trigonal Te (P3121); DFT (PBE); cell volume V (3 atoms) 105.0 Å³
Ga2TaTe5 (Amm2); r²SCAN+rVV10; cell volume V (Z = 2) 439.0 Å³